Simulation summary

compound	space group	theory	result
monoclinic La4SiAsTe2	P2/m	r2SCAN+rVV10	ρλ along the worst axis 34.8 ×10⁻¹⁶ Ω m²
monoclinic La4RuGe	C2/c	r2SCAN	ρλ along the worst axis 47.0 ×10⁻¹⁶ Ω m²; current spin polarization 13 %
orthorhombic Ni7Pt3	Pmm2	r2SCAN	ρλ along the worst axis 10.1 ×10⁻¹⁶ Ω m²; current spin polarization 36 %